When Au2ZnAl2 in No. 59 is calculated with Eliashberg theory (on r²SCAN's linear response, with PBEsol's spin-orbit correction), the γ (r2SCAN, with SOC correction if any) is 4.10 mJ/(mol K²), the superconducting transition temperature from anisotropic Eliashberg theory in r2SCAN, including any correction for spin-orbit coupling is 0.4 K, the EPC constant λ (r2SCAN, SOC-corrected where applicable) is 0.44, the r2SCAN superconducting transition temperature from isotropic Eliashberg theory including any spin-orbit correction is 0.3 K, the clean-limit London penetration depth (r2SCAN, with any spin-orbit correction) is 36 nm and the ξ_0 (clean limit, r2SCAN + any SOC correction) is 3007 nm.

We ran r²SCAN with the coupling to phonons on ScZrMo2C4 in No. 164 (spin-orbit: if heavy) and found that its γ (r2SCAN, with SOC correction if any) is 13.61 mJ/(mol K²).

When MgZr5In3 in No. 193 is calculated with r²SCAN with the coupling to phonons, the γ (r2SCAN, with SOC correction if any) is 23.73 mJ/(mol K²).

We ran r²SCAN with the coupling to phonons on CrB-type YSi in Cmcm and found that its γ (r2SCAN, with SOC correction if any) is 2.83 mJ/(mol K²).

When Ni2Cu2H3 in No. 65 (spin-orbit: if heavy) is calculated with r²SCAN with the coupling to phonons, the γ (r2SCAN, with SOC correction if any) is 5.46 mJ/(mol K²).

When Zr3Al2 in No. 136 (spin-orbit: if heavy) is calculated with r²SCAN with the coupling to phonons, the γ (r2SCAN, with SOC correction if any) is 27.81 mJ/(mol K²).

When Ti6ON in P-31c is calculated with r²SCAN with the coupling to phonons, the γ (r2SCAN, with SOC correction if any) is 11.27 mJ/(mol K²).

When Pd12P2H5 in No. 99 (spin-orbit: if heavy) is calculated with r²SCAN with the coupling to phonons, the γ (r2SCAN, with SOC correction if any) is 26.74 mJ/(mol K²).

When Pd4S in No. 114 is calculated with r²SCAN with the coupling to phonons, the γ (r2SCAN, with SOC correction if any) is 7.71 mJ/(mol K²).

We ran Eliashberg theory (on r²SCAN's linear response, with PBEsol's spin-orbit correction) on PtAu3 in No. 166 and found that its γ (r2SCAN, with SOC correction if any) is 4.48 mJ/(mol K²), its superconducting transition temperature from anisotropic Eliashberg theory in r2SCAN, including any correction for spin-orbit coupling is 0.0 K, its EPC constant λ is 0.22, its r2SCAN superconducting transition temperature from isotropic Eliashberg theory including any spin-orbit correction is 0.0 K, its r2SCAN λ⟨ω²⟩ with spin-orbit correction where applied is 27 meV² and its electron-phonon-coupling-weighted log-average phonon energy is 9.5 meV.

We ran Eliashberg theory (on r²SCAN's linear response, with PBEsol's spin-orbit correction) on Sc3Te2S2 in C2/m and found that its γ (r2SCAN, with SOC correction if any) is 6.11 mJ/(mol K²), its superconducting transition temperature from anisotropic Eliashberg theory in r2SCAN, including any correction for spin-orbit coupling is 0.0 K, its EPC constant λ is 0.24, its T_c (isotropic Migdal–Eliashberg) is 0.0 K, its r2SCAN λ⟨ω²⟩ with spin-orbit correction where applied is 128 meV² and its Allen-Dynes logarithmic average frequency ω_ln (r2SCAN, any SOC correction included) is 19.4 meV.

When Sc2HfN3 in No. 164 is calculated with Eliashberg theory (on r²SCAN's linear response, with PBEsol's spin-orbit correction), the γ (r2SCAN, with SOC correction if any) is 3.32 mJ/(mol K²), the superconducting transition temperature from anisotropic Eliashberg theory in r2SCAN, including any correction for spin-orbit coupling is 0.3 K, the EPC constant λ is 0.35, the T_c (isotropic Migdal–Eliashberg) is 0.3 K, the clean-limit London penetration depth (r2SCAN, with any spin-orbit correction) is 43 nm and the ξ_0 (clean limit, r2SCAN + any SOC correction) is 3440 nm.